When electrons in BaCaMgTe3 in Cmcm is calculated with r2SCAN with spin–orbit coupling, the Seebeck coefficient at 900 K and a carrier concentration of 1e+18 cm⁻³ is -540 uV/K, the Seebeck coefficient at 900 K and a carrier concentration of 1e+19 cm⁻³ is -344 uV/K and the Seebeck coefficient at 900 K and a carrier concentration of 1e+20 cm⁻³ is -162 uV/K.
When hole transport in As₂Te₂S in P1̄, No. 2 is calculated with r2SCAN with spin–orbit coupling (remark: The undoped crystal's own electrons and holes change the coefficient by 10 μV/K or more up to 10¹⁹ per cm³ at 600 K and up to 10²⁰ at 900 K, and the second set's often at heavier doping and lower temperature too. Those values, of which some even have their sign reversed, hang on the gap, and on giving electrons and holes the same relaxation time. r2SCAN usually makes a gap too narrow. HSE06 gives these bands a gap of 0.74 eV), the Seebeck coefficient at 900 K and a carrier concentration of 1e+18 cm⁻³ is -200 uV/K, the Seebeck coefficient at 900 K and a carrier concentration of 1e+19 cm⁻³ is -67 uV/K, the Seebeck coefficient at 900 K and a carrier concentration of 1e+20 cm⁻³ is 249 uV/K and the Seebeck coefficient at 900 K and a carrier concentration of 1e+21 cm⁻³ is 113 uV/K.
We ran r2SCAN with spin–orbit coupling on hole transport in AgBiCr₂O₈ in I4̄, No. 82 (remark: The undoped crystal's own electrons and holes change the coefficient by 10 μV/K or more up to 10¹⁹ per cm³ at 900 K, and the second set's often at heavier doping and lower temperature too. Those values hang on the gap, and on giving electrons and holes the same relaxation time. r2SCAN usually makes a gap too narrow. HSE06 gives these bands a gap of 2.28 eV; The holes are so heavy that they may hop rather than move in bands, which the calculation assumes) and found that its Seebeck coefficient at 900 K and a carrier concentration of 1e+18 cm⁻³ is 241 uV/K, its Seebeck coefficient at 900 K and a carrier concentration of 1e+19 cm⁻³ is 648 uV/K, its Seebeck coefficient at 900 K and a carrier concentration of 1e+20 cm⁻³ is 460 uV/K and its Seebeck coefficient at 900 K and a carrier concentration of 1e+21 cm⁻³ is 262 uV/K.
When hole transport in SrLaAl₃O₇ in Cmm2, No. 35 is calculated with r2SCAN with spin–orbit coupling (remark: The holes are so heavy that they may hop rather than move in bands, which the calculation assumes), the Seebeck coefficient at 900 K and a carrier concentration of 1e+18 cm⁻³ is 839 uV/K, the Seebeck coefficient at 900 K and a carrier concentration of 1e+19 cm⁻³ is 641 uV/K, the Seebeck coefficient at 900 K and a carrier concentration of 1e+20 cm⁻³ is 443 uV/K and the Seebeck coefficient at 900 K and a carrier concentration of 1e+21 cm⁻³ is 245 uV/K.
We ran HSE06 with spin–orbit coupling on hole transport in Bi₆Ti₃TeO₁₈ in P1, No. 1 and found that its Seebeck coefficient at 900 K and a carrier concentration of 1e+18 cm⁻³ is 805 uV/K, its Seebeck coefficient at 900 K and a carrier concentration of 1e+19 cm⁻³ is 606 uV/K, its Seebeck coefficient at 900 K and a carrier concentration of 1e+20 cm⁻³ is 408 uV/K and its Seebeck coefficient at 900 K and a carrier concentration of 1e+21 cm⁻³ is 209 uV/K.
When hole transport in AgAlTeS in I2₁2₁2₁, No. 24 is calculated with HSE06 with spin–orbit coupling, the Seebeck coefficient at 900 K and a carrier concentration of 1e+18 cm⁻³ is 729 uV/K, the Seebeck coefficient at 900 K and a carrier concentration of 1e+19 cm⁻³ is 532 uV/K, the Seebeck coefficient at 900 K and a carrier concentration of 1e+20 cm⁻³ is 340 uV/K and the Seebeck coefficient at 900 K and a carrier concentration of 1e+21 cm⁻³ is 167 uV/K.
We ran HSE06 with spin–orbit coupling on conduction electrons in GeOSe in P2₁/c, No. 14 and found that its Seebeck coefficient at 900 K and a carrier concentration of 1e+18 cm⁻³ is -568 uV/K, its Seebeck coefficient at 900 K and a carrier concentration of 1e+19 cm⁻³ is -372 uV/K, its Seebeck coefficient at 900 K and a carrier concentration of 1e+20 cm⁻³ is -190 uV/K and its Seebeck coefficient at 900 K and a carrier concentration of 1e+21 cm⁻³ is -66 uV/K.
We ran r2SCAN with spin–orbit coupling on conduction electrons in ordered Hg₀.₂₅Zn₀.₇₅O in Pmn2₁, No. 31 (remark: The undoped crystal's own electrons and holes change the coefficient by 10 μV/K or more up to 10¹⁸ per cm³ at 300 K, up to 10¹⁹ at 600 K and up to 10¹⁹ at 900 K, and the second set's often at heavier doping and lower temperature too. Those values hang on the gap, and on giving electrons and holes the same relaxation time. r2SCAN usually makes a gap too narrow. HSE06 gives these bands a gap of 1.22 eV) and found that its Seebeck coefficient at 900 K and a carrier concentration of 1e+18 cm⁻³ is -96 uV/K, its Seebeck coefficient at 900 K and a carrier concentration of 1e+19 cm⁻³ is -104 uV/K and its Seebeck coefficient at 900 K and a carrier concentration of 1e+20 cm⁻³ is -77 uV/K.
When hole transport in chromatite (calcium chromate) is calculated with HSE06 with spin–orbit coupling, the Seebeck coefficient at 900 K and a carrier concentration of 1e+18 cm⁻³ is 877 uV/K, the Seebeck coefficient at 900 K and a carrier concentration of 1e+19 cm⁻³ is 679 uV/K, the Seebeck coefficient at 900 K and a carrier concentration of 1e+20 cm⁻³ is 481 uV/K and the Seebeck coefficient at 900 K and a carrier concentration of 1e+21 cm⁻³ is 286 uV/K.
We ran r2SCAN with spin–orbit coupling on hole transport in SrC₂O₄·H₂O in P1̄, No. 2 (remark: The holes are so heavy that they may hop rather than move in bands, which the calculation assumes) and found that its Seebeck coefficient at 900 K and a carrier concentration of 1e+18 cm⁻³ is 849 uV/K, its Seebeck coefficient at 900 K and a carrier concentration of 1e+19 cm⁻³ is 651 uV/K, its Seebeck coefficient at 900 K and a carrier concentration of 1e+20 cm⁻³ is 452 uV/K and its Seebeck coefficient at 900 K and a carrier concentration of 1e+21 cm⁻³ is 253 uV/K.
When holes in ZnAs in Pbca is calculated with HSE06 with spin–orbit coupling, the Seebeck coefficient at 900 K and a carrier concentration of 1e+18 cm⁻³ is 456 uV/K, the Seebeck coefficient at 900 K and a carrier concentration of 1e+19 cm⁻³ is 363 uV/K, the Seebeck coefficient at 900 K and a carrier concentration of 1e+20 cm⁻³ is 180 uV/K and the Seebeck coefficient at 900 K and a carrier concentration of 1e+21 cm⁻³ is 67 uV/K.
When hole transport in Ca₇NbSi₂N₉ in P2₁/m, No. 11 is calculated with r2SCAN with spin–orbit coupling, the Seebeck coefficient at 900 K and a carrier concentration of 1e+18 cm⁻³ is 741 uV/K, the Seebeck coefficient at 900 K and a carrier concentration of 1e+19 cm⁻³ is 543 uV/K, the Seebeck coefficient at 900 K and a carrier concentration of 1e+20 cm⁻³ is 346 uV/K and the Seebeck coefficient at 900 K and a carrier concentration of 1e+21 cm⁻³ is 155 uV/K.
We ran HSE06 with spin–orbit coupling on electrons in MoO3 in Pc and found that its Seebeck coefficient at 900 K and a carrier concentration of 1e+18 cm⁻³ is -658 uV/K, its Seebeck coefficient at 900 K and a carrier concentration of 1e+19 cm⁻³ is -459 uV/K, its Seebeck coefficient at 900 K and a carrier concentration of 1e+20 cm⁻³ is -261 uV/K and its Seebeck coefficient at 900 K and a carrier concentration of 1e+21 cm⁻³ is -75 uV/K.
We ran HSE06 with spin–orbit coupling on hole transport in BaTe₂O₆ in Cmcm, No. 63 and found that its Seebeck coefficient at 900 K and a carrier concentration of 1e+18 cm⁻³ is 788 uV/K, its Seebeck coefficient at 900 K and a carrier concentration of 1e+19 cm⁻³ is 590 uV/K, its Seebeck coefficient at 900 K and a carrier concentration of 1e+20 cm⁻³ is 392 uV/K and its Seebeck coefficient at 900 K and a carrier concentration of 1e+21 cm⁻³ is 198 uV/K.
When hole transport in GeO₂ (germanium dioxide) in C2, No. 5 is calculated with r2SCAN with spin–orbit coupling (remark: The holes are so heavy that they may hop rather than move in bands, which the calculation assumes), the Seebeck coefficient at 900 K and a carrier concentration of 1e+18 cm⁻³ is 858 uV/K, the Seebeck coefficient at 900 K and a carrier concentration of 1e+19 cm⁻³ is 659 uV/K, the Seebeck coefficient at 900 K and a carrier concentration of 1e+20 cm⁻³ is 461 uV/K and the Seebeck coefficient at 900 K and a carrier concentration of 1e+21 cm⁻³ is 263 uV/K.
When hole transport in BaCaSn in Pnma, No. 62 is calculated with r2SCAN with spin–orbit coupling (remark: The undoped crystal's own electrons and holes change the coefficient by 10 μV/K or more up to 10¹⁹ per cm³ at 600 K and up to 10²⁰ at 900 K, and the second set's often at heavier doping and lower temperature too. Those values, of which some even have their sign reversed, hang on the gap, and on giving electrons and holes the same relaxation time. r2SCAN usually makes a gap too narrow. HSE06 gives these bands a gap of 0.57 eV), the Seebeck coefficient at 900 K and a carrier concentration of 1e+18 cm⁻³ is -162 uV/K, the Seebeck coefficient at 900 K and a carrier concentration of 1e+19 cm⁻³ is 20 uV/K, the Seebeck coefficient at 900 K and a carrier concentration of 1e+20 cm⁻³ is 290 uV/K and the Seebeck coefficient at 900 K and a carrier concentration of 1e+21 cm⁻³ is 132 uV/K.